DFT results

With PBEsol, we obtain for Mg4SnGeSi2O12 (space group P1) (+1% biaxial strain in the (100) plane) a longest distance from Si to its first shell of neighbours of 1.676 Å and a strain normal to the (100) plane of -0.845 %.